Simulation summary

ZrNb3In2C2 (space group P3m1) was studied in r2SCAN, where its colour parameter L* equals 75, its a* value equals 0.00, its b* (CIELAB color) equals 0.00 and its chroma C* equals 0.00. Within r2SCAN+rVV10, AuCeKSe3 (space group #63) is found to have a principal EFG component V_zz at the K site of -0.28 ×10²¹ V/m², a η_Q(K) of 0.05, a K quadrupolar coupling magnitude of 0.411 MHz and a frequency of the uppermost K NQR line of 0.206 MHz. AlInScY (space group #216) was studied in v2-sregTM, where its average DOS within approximately ±0.2 eV of the Fermi level equals 0.457 states/eV per atom. Al5Pt4Rh (space group #123) was studied in PET-OMat-S (machine-learned potential), where its V/N equals 14.5 Å3/atom. Mo4Zr3Hf3N6S8Br6 (space group #143) was studied in HSE06, where its theoretical E_gap equals 2.05 eV. CaBa3P2Br2 (space group #8) was studied in r2SCAN+rVV10 shifted to the HSE06 gap, where its index of refraction for 589 nm light polarized perpendicular to the bc-plane equals 2.62, its refractive index along the b axis at 589 nm equals 2.77 and its n_c(589 nm) equals 2.77. Hg3CdTe4 (space group #121) ([001], [110] shear strain component = +2.25%) was studied in PBEsol, where its theoretical E_gap equals 0.00 eV. Within PBEsol, AlInCaF6 (space group #149) is found to have an ε_∞ (isotropic average) of 2.395, a directionally averaged long-wavelength refractive index of 1.548 and a birefringence Δn (n_e − n_o) of -0.007. Within r2SCAN+rVV10, Ag2SO4F (space group #5) is found to have a NN S–O separation of 1.48 Å and a NN Ag–F separation of 2.13 Å. Within r2SCAN+rVV10, Hg2PbS2I2 (space group #127) is found to have a K/G of 2.62, a longitudinal sound velocity of 2.64 km s⁻¹, a transverse wave speed c_T of 1.33 km s⁻¹, an average speed of sound of 1.49 km s⁻¹, a Debye temperature T_D of 142 K and a minimum lattice thermal conductivity κ_min of 0.30 W/mK. Within r2SCAN shifted to the HSE06 gap, Ba3La2C5O15F2 (space group #12) is found to have an absorption threshold for vertical transitions at α = 1 μm⁻¹ of 6.73 eV, a theoretical onset energy in excess of the band gap E_g of 0.34 eV, an absorption threshold for vertical transitions at α = 10 μm⁻¹ of 7.87 eV, an optical absorption coefficient for vertical transitions at a wavelength of 589 nm of 0.00 per μm and an ideal solar cell efficiency η (thickness L = 0.5 μm, direct absorption) of 0.0 %. Within r2SCAN, Ta14Cu3S24 (space group #1) is found to have a Cu 3d orbital occupancy per atom of 9.7, an occupied Cu 3d band center relative to the Fermi level of -2.59 eV, a Ta 5d orbital occupancy per atom of 4.0, a S 3p orbital occupancy per atom of 4.5 and an occupied S 3p band center relative to the Fermi level of -4.36 eV. Ru7W (space group #187) was studied in r2SCAN, where its ρ (I ∥ a) at 300 K equals 16 μΩ cm and its c-axis resistivity at 300 K equals 12 μΩ cm. The point defect Sc_Sb in double perovskite ScBa2SbO6 was studied in r2SCAN with HSE06 band edges, where its (−1/−2) thermodynamic transition level above the valence band edge equals 1.08 eV and its (−1/−2) thermodynamic transition level below the conduction band edge equals 4.26 eV. InMg8Te6Se3 (space group #1) was studied in HSEsol, where its V/N equals 30.8 Å3/atom. Within r2SCAN, CsCl-type CuGd is found to have a Gd 5d orbital occupancy per atom of 2.3, an occupied Gd 5d band center relative to the Fermi level of -2.02 eV, a Gd 4f orbital occupancy per atom of 7.0, an occupied Gd 4f band center relative to the Fermi level of -5.46 eV, a Cu 3d orbital occupancy per atom of 9.7 and an occupied Cu 3d band center relative to the Fermi level of -3.10 eV. Within HSE06, a (0 0 1)-oriented CuAu-ordered Ga2AsP surface (terminated by a half layer of Ga over As, from the bulk band edges) is found to have a surface ionization potential of 5.00 eV. Within r2SCAN with HSE06 band edges, the point defect O_S in Au3SbS3 (space group #161) (remark: further charges may be stable) is found to have a (0/−2) thermodynamic transition level above the valence band edge of 1.97 eV and a (0/−2) thermodynamic transition level below the conduction band edge of 0.04 eV. Within BLYP, Cu10SnGe (space group C2/m) (at 6 GPa) is found to have an average DOS within approximately ±0.4 eV of the Fermi level of 0.273 states/eV per atom. CdMgSi2As4 (space group #82) was studied in HSE06, where its net magnetic moment μ equals 0.00 μ_B/atom. MgCa2 (space group #63) was studied in r2SCAN, where its energy width ΔE of the hyperbolic window equals 0.00 eV and its mean interband ε″ (800–2500 nm) equals 26. GaAgCa2F8 (space group #65) was studied in r2SCAN, where its convex hull distance ΔE_hull equals 51 meV/atom, its cohesive energy E_c equals 4.66 eV atom⁻¹ and its calculated density equals 3.87 g/cc. Bi2WO4(TeO3)2 (space group C2/c) was studied in r2SCAN+rVV10, where its Bi rms displacement from equilibrium along a, ⟨u_a²⟩^(1/2), at 298 K equals 0.086 Å, its rms displacement u_rms of Bi along [010] at T = 298 K equals 0.092 Å, its u_rms of Bi along c at 298 K equals 0.087 Å, its W rms displacement from equilibrium along a, ⟨u_a²⟩^(1/2), at 298 K equals 0.090 Å, its rms displacement u_rms of W along [010] at T = 298 K equals 0.068 Å and its u_rms of W along c at 298 K equals 0.068 Å. CuNiZr (space group #107) was studied in r2SCAN, where its density of states at the Fermi level equals 0.42 per eV per atom. Within PET-MAD-S 1.6 (machine-learned potential), PdZr (space group #129) (fixed NbPd cell) is found to have a bulk modulus B of 170 GPa. In2MnPbBr6 (space group #14) was studied in r2SCAN+U+rVV10, where its convex hull distance ΔE_hull equals 40 meV/atom, its calculated density equals 5.14 g/cc and its DFT+SOC formation energy equals -0.922 eV atom⁻¹. Zr6As2O (space group #12) was studied in r2SCAN, where its real part of the relative permittivity at 633 nm equals 3.4 and its imaginary relative permittivity (2nk) at 633 nm equals 22. CuPd2Hf (space group #59) was studied in PET-MAD-S 1.6 (machine-learned potential) (remark: without LO-TO splitting), where its maximum zone-center phonon frequency (no LO-TO splitting) equals 198 cm-1. Electron carriers in Mg4Se3S (space group #221) was studied in r2SCAN + spin-orbit coupling, where its maximum power factor divided by relaxation time at 300 K equals 5.1 ×10¹⁰ W/(m K² s), its maximum power factor divided by relaxation time at 600 K equals 17 ×10¹⁰ W/(m K² s) and its maximum power factor divided by relaxation time at 900 K equals 33 ×10¹⁰ W/(m K² s). La2O2(O2) (space group C2/m) (at 600 K) was studied in r2SCAN, where its lattice thermal conductivity equals 4.3 W/mK, its lattice thermal conductivity without isotope scattering equals 4.3 W/mK, its lattice thermal conductivity at a crystallite size of 100 nm equals 3.3 W/mK, its phonon thermal diffusivity equals 1.7 mm²/s, its ρc_v equals 2.54 MJ/(m³ K) and its anharmonic linewidth/frequency (heat-capacity-weighted, %) equals 5.9. Within r2SCAN+rVV10, Bi4Sn2AuNi (space group #156) is found to have a net magnetic moment μ of 0.00 μ_B/atom. Ag3Au4Pd (space group #139) ((001)-plane biaxial strain: +2.4%) was studied in EAM (force field), where its V/N equals 16.7 Å3/atom.